Calculated properties

| compound | space group | case | theory | remark | result |
|---|---|---|---|---|---|
| tetragonal Ti₄ZnSi₇ | I4̄m2 | - | r²SCAN+DMFT at 600 K with a fixed double counting | - | minimum of the magnetic-ion character at the VBM and at the CBM (DMFT, 0 if gapless or if the gap is set by a wide band) 0.00 %; electronic heat capacity coefficient by DMFT 11 mJ/(mol K²) |
| cubic Hf₃Ni₃As₄ | I4̄3d | - | r²SCAN+rVV10, harmonic, at constant volume | - | r2SCAN harmonic phonon heat capacity at 298 K 233 J/(mol K) |
| monoclinic Pt₃AgRu₄ | P2/m | - | PBEsol+DMFT | - | Sommerfeld constant 26.096 mJ/(mol K²) |
| trigonal Ti₃Ir₂Zn | P3̄m1 | - | r2SCAN | - | formation energy relative to the convex hull 48 meV atom⁻¹; cohesive energy E_c 5.66 eV per atom; density of states at the Fermi energy 0.83 per eV per atom; bare Sommerfeld coefficient 11.70 mJ/(mol K²); mass density 10.84 g/cm³; formation energy with SOC -0.694 eV per atom |
| tetragonal LaRhGa₄Si₂ | P4/mmm | - | PBEsol+DMFT | - | Sommerfeld constant 4.512 mJ/(mol K²) |
| tetragonal NbAu₄ | I4/m | - | PBEsol+DMFT | - | Sommerfeld constant 15.185 mJ/(mol K²) |
| Bi2NiAlO6 | R3 | - | r²SCAN+U | - | heat capacity C_v at 50 K 35 J/(mol K); heat capacity C_v at 100 K 83 J/(mol K); heat capacity C_v at 200 K 161 J/(mol K); heat capacity C_v at 298 K 200 J/(mol K); heat capacity C_v at 600 K 235 J/(mol K); heat capacity C_v at 1000 K 244 J/(mol K) |
| Ti6Au4InPb | I4/mmm | - | PBEsol+DMFT | - | Sommerfeld constant 48.26 mJ/(mol K²) |
| tetragonal Ba₂AuIn₁₂ | P4/nbm | - | r2SCAN | - | formation energy relative to the convex hull 14 meV atom⁻¹; cohesive energy E_c 2.81 eV per atom; density of states at the Fermi energy 0.34 per eV per atom; bare Sommerfeld coefficient 12.2 mJ/(mol K²); mass density 7.21 g/cm³; formation energy with SOC -0.399 eV per atom |
| L12 NbRu₃ | - | +2.4% strain applied along the [110] axis | PBEsol+DMFT | - | Sommerfeld constant 12.896 mJ/(mol K²) |
| AlC3N5 | Pnma | - | PET-MAD, harmonic, on a structure that the potential relaxed and DFT didn't | - | upper edge divided by lower edge of the lowest-frequency gap in the phonon spectrum computed with a machine-learning force field (1 without a gap) 1.02; zero-point vibrational energy (ZPVE) from a machine-learning interatomic potential 140.2 meV atom⁻¹; harmonic lattice entropy at 298 K from ML force field phonons 84.6 J/(mol K) |
| orthorhombic CaIn₂Se₄ | Cccm | - | r²SCAN+rVV10 | - | 50 K vibrational entropy 44.8 J/(mol K); 100 K vibrational entropy 115.5 J/(mol K); 200 K vibrational entropy 217.0 J/(mol K); 298 K vibrational entropy 282.8 J/(mol K); 600 K vibrational entropy 401.8 J/(mol K); 1000 K vibrational entropy 490.7 J/(mol K) |
| orthorhombic Y₂CuAg | Amm2 | - | r2SCAN | - | formation energy relative to the convex hull 40 meV atom⁻¹; cohesive energy E_c 3.99 eV per atom; density of states at the Fermi energy 0.86 per eV per atom; bare Sommerfeld coefficient 8.12 mJ/(mol K²); mass density 6.25 g/cm³ |
| cubic Rh₂CrAl | Fm3̄m | - | r2SCAN | - | formation energy relative to the convex hull 17 meV atom⁻¹; cohesive energy E_c 5.13 eV per atom; density of states at the Fermi energy 1.03 per eV per atom; bare Sommerfeld coefficient 9.72 mJ/(mol K²); mass density 8.72 g/cm³ |
| a-Hf-La-Zr-O (cation ratio Hf:La:Zr = 46:39:15) | - | - | r²SCAN+rVV10 | a learned potential made the glass | vibrational entropy at 300 K 2.69 k_B per atom; phonon zero-point energy 60.6 meV atom⁻¹ |
| tetragonal MgCuGe | I4/mmm | - | r2SCAN | - | formation energy relative to the convex hull 35 meV atom⁻¹; cohesive energy E_c 3.33 eV per atom; density of states at the Fermi energy 0.24 per eV per atom; bare Sommerfeld coefficient 1.68 mJ/(mol K²); mass density 5.40 g/cm³ |
| monoclinic NbWMoSe₆ | Cm | - | PBEsol+DMFT | - | Sommerfeld constant 10.557 mJ/(mol K²) |
| tetragonal ErB₂C₂ | P4/mbm | - | r2SCAN | - | heat capacity C_v at 50 K 11.5 J/(mol K); heat capacity C_v at 100 K 26.5 J/(mol K); heat capacity C_v at 200 K 51.5 J/(mol K); heat capacity C_v at 298 K 71.0 J/(mol K); heat capacity C_v at 600 K 102.0 J/(mol K); heat capacity C_v at 1000 K 115.0 J/(mol K) |
| orthorhombic Y₆Zn₅In | Immm | - | r2SCAN | - | formation energy relative to the convex hull 13 meV atom⁻¹; cohesive energy E_c 3.30 eV per atom; density of states at the Fermi energy 0.83 per eV per atom; bare Sommerfeld coefficient 23.6 mJ/(mol K²); mass density 5.78 g/cm³ |
| tetragonal ScZrSb₂ | I4₁/amd | - | r²SCAN+rVV10 | - | formation energy relative to the convex hull 53 meV atom⁻¹; cohesive energy E_c 4.88 eV per atom; density of states at the Fermi energy 0.48 per eV per atom; bare Sommerfeld coefficient 4.52 mJ/(mol K²); mass density 6.36 g/cm³; formation energy with SOC -0.931 eV per atom |
| orthorhombic YAuZn₃ | Cmcm | - | r2SCAN | - | formation energy relative to the convex hull 32 meV atom⁻¹; cohesive energy E_c 2.87 eV per atom; density of states at the Fermi energy 0.43 per eV per atom; bare Sommerfeld coefficient 5.00 mJ/(mol K²); mass density 8.63 g/cm³; formation energy with SOC -0.495 eV per atom |
| taaffeite (Mg₃BeAl₈O₁₆) | - | - | r2SCAN | - | heat capacity C_v at 50 K 11 J/(mol K); heat capacity C_v at 100 K 84 J/(mol K); heat capacity C_v at 200 K 300 J/(mol K); heat capacity C_v at 298 K 448 J/(mol K); heat capacity C_v at 600 K 616 J/(mol K); heat capacity C_v at 1000 K 666 J/(mol K) |
| tetragonal Ni₆SbSe₂ | I4mm | - | r2SCAN | - | formation energy relative to the convex hull 48 meV atom⁻¹; cohesive energy E_c 4.12 eV per atom; density of states at the Fermi energy 0.60 per eV per atom; bare Sommerfeld coefficient 12.69 mJ/(mol K²); mass density 8.38 g/cm³; formation energy with SOC -0.174 eV per atom |
| cubic ThCu₄Au | F4̄3m | - | r2SCAN | - | formation energy relative to the convex hull 0.0 meV atom⁻¹; cohesive energy E_c 4.46 eV per atom; density of states at the Fermi energy 0.51 per eV per atom; bare Sommerfeld coefficient 7.20 mJ/(mol K²); mass density 12.11 g/cm³; formation energy with SOC -0.316 eV per atom |
| Ti2Ni2Pt | P4/mbm | - | r2SCAN | - | formation energy relative to the convex hull 18 meV atom⁻¹; cohesive energy E_c 5.53 eV per atom; density of states at the Fermi energy 0.56 per eV per atom; bare Sommerfeld coefficient 6.60 mJ/(mol K²); mass density 10.13 g/cm³; formation energy with SOC -0.659 eV per atom |
| trigonal Ba₃Nb₂VO₉ | P3̄m1 | - | r²SCAN+U | - | 50 K vibrational entropy 22 J/(mol K); 100 K vibrational entropy 87 J/(mol K); 200 K vibrational entropy 222 J/(mol K); 298 K vibrational entropy 333 J/(mol K); 600 K vibrational entropy 564 J/(mol K); 1000 K vibrational entropy 748 J/(mol K) |
| Rh3AuAl4 | P4/mmm | - | r2SCAN | - | formation energy relative to the convex hull 42 meV atom⁻¹; cohesive energy E_c 5.20 eV per atom; density of states at the Fermi energy 0.24 per eV per atom; bare Sommerfeld coefficient 4.48 mJ/(mol K²); mass density 9.15 g/cm³; formation energy with SOC -0.938 eV per atom |
| monoclinic YCuSe₂ | C2/m | - | PBEsol | - | min. optical phonon freq. at Γ (imag. as negative) 73.17 cm^-1; mean linear thermal expansivity at 300 K 13.46 ×10⁻⁶ K⁻¹; Grüneisen constant γ at 300 K 1.267; isobaric heat capacity at 300 K 97.08 J/(mol K); S(298.15 K) 148.64 J/(mol K) |
| trigonal K₃Nb₃O₆(BO₃)₂ | P31m | - | r2SCAN | - | heat capacity C_v at 50 K 74 J/(mol K); heat capacity C_v at 100 K 180 J/(mol K); heat capacity C_v at 200 K 300 J/(mol K); heat capacity C_v at 298 K 362 J/(mol K); heat capacity C_v at 600 K 446 J/(mol K); heat capacity C_v at 1000 K 476 J/(mol K) |
| trigonal BaMg₂Bi₂ | P3̄m1 | - | r²SCAN+rVV10, quasi-harmonic to first order, at constant pressure, with the electrons' part, if any | - | C_P (r²SCAN, T = 300 K) 122.0 J/(mol K) |
| CaSnB | P-6m2 | - | r2SCAN | - | formation energy relative to the convex hull 533 meV atom⁻¹; cohesive energy E_c 3.92 eV per atom; density of states at the Fermi energy 0.31 per eV per atom; bare Sommerfeld coefficient 2.19 mJ/(mol K²); mass density 4.67 g/cm³; formation energy with SOC -0.077 eV per atom |
| CuGa₂ with 1/7 of the Cu sublattice occupied by Fe and 1/14 of the Ga sublattice by Sb | - | - | r2SCAN | it fails the test of stability | reaction volume change ΔV/V_0 (elements → compound) -8.92 %; formation energy -0.0464 eV/atom; formation energy relative to competing phases 0.057 eV/atom |